Computed values

formula  space group  theory  result
Ga4AlAs5  I-4  PET-OMat-S (machine-learned potential)  volume of the conventional unit cell 475.2 Å³; number of atoms in the cell 20
Ti2VMo2  R-3m  r2SCAN+SOC  unit cell volume (hexagonal axes) 230.7 Å³; number of atoms in the cell 15
V5RhCd2  P-4m2  r2SCAN  cell volume V (Z = 1) 118.5 Å³
rammelsbergite (nickel diarsenide)  -  PBE  unit cell volume 100.1 Å³; number of formula units Z 2; volume per atom 16.68 Å³
HfGeSi2O8  Cmm2  RPBE  cell volume 238.0 Å³; number of atoms in the cell 24
ilmenite silver bismuthate  -  r2SCAN  volume of the unit cell (hexagonal axes, 30 atoms) 441.9 Å³
TlAlPAs  P3m1  PBEsol  cell volume V 99.11 Å³; number of formula units Z 1; volume per atom 24.78 Å³
Na4Nb4Mo5O27  C2  r2SCAN  cell volume V (160 atoms) 2069 Å³; volume per atom 12.93 Å³
Ba3CdP2O  P4/mmm  PBE  conventional cell volume (Z = 1) 231.0 Å³
FrMn2O4  P-1  r2SCAN+U  unit cell volume 111.9 Å³; number of atoms in the cell 7; volume per atom 15.98 Å³
LiGe3P3  Pmc21  SevenNet-l3i5 (machine-learned potential)  volume of the unit cell (Z = 2) 291.7 Å³
Mn5Fe4Co6Si5  I-4  r2SCAN  unit-cell volume (40 atoms) 431.2 Å³; volume per atom 10.78 Å³
SnGeO2  P2_1  rMS-RPBEl  volume of the conventional unit cell 136.0 Å³; number of formula units Z 2; volume per atom 16.99 Å³
WAlP2S  P-3m1  rev-vdW-DF2  volume of the unit cell 183.3 Å³; number of atoms in the cell 10
SrPtGe3  I4mm  r2SCAN+rVV10  volume of the conventional unit cell (Z = 2) 203.4 Å³
TiFeB2  Amm2  HSE06  unit cell volume 75.23 Å³; number of atoms in the cell 8
SnSbTe3  P2_1/m  r2SCAN+rVV10  cell volume V (10 atoms) 323.9 Å³
Y4Hf3ZrSb4  C2/m  HSE06  unit cell volume 600.1 Å³; number of formula units Z 2; volume per atom 25.00 Å³
Nb6AlGa  Pm-3  LDA  unit cell volume 132.7 Å³; number of formula units Z 1
Sr3Pd7Cu2  R-3m  r2SCAN  unit cell volume (hexagonal axes) 677.5 Å³; number of atoms in the cell 36
CsKNaSb  P-3m1  LDA  cell volume (Z = 2) 301.7 Å³
C22H14N2  P2_1/c  r2SCAN+D3(BJ)  volume of the conventional unit cell (76 atoms) 688.3 Å³
BiPb2TaO6  Fm-3m  SevenNet-l3i5 (machine-learned potential)  unit cell volume 636.5 Å³; number of formula units Z 4
MnFeGe2  P2_1  PBE  conventional cell volume 104.6 Å³; number of formula units Z 2
La4Ru2Zn  R-3m  r2SCAN  volume of the unit cell (hexagonal axes) 580.2 Å³; number of formula units Z 3; volume per atom 27.63 Å³
Ta3Cr  P4/mmm  PET-OMat-S (machine-learned potential)  unit-cell volume (4 atoms) 66.55 Å³
SrBiRuO6  P-31m  r2SCAN  volume of the conventional unit cell 266.8 Å³; number of formula units Z 2
Sc2OsAu  P4/mmm  OFR2  cell volume 70.45 Å³; number of formula units Z 1
Hf5AlSiC3  R3m  vdW-DF-C09  conventional cell volume (hexagonal axes, 30 atoms) 456.1 Å³
CaMgAl  P-62m  PBEsol  cell volume V 225.4 Å³; number of atoms in the cell 9
K7Sc15S18  P-3  r2SCAN+rVV10  cell volume V 1982 Å³; number of atoms in the cell 80
V6WSi  Pm-3  PBEsol  volume of the conventional unit cell (8 atoms) 105.7 Å³